Simulation summary

[G0W0 from r2SCAN, with spin-orbit coupling where it matters, averaged at 300 K, over all directions] ZnPdO3 (P-31c): mean electron mass by G0W0 = 1.09 mₑ
[r²SCAN] YCd3 (Immm): density of states within about 0.4 eV of the Fermi level = 0.306 states/eV per atom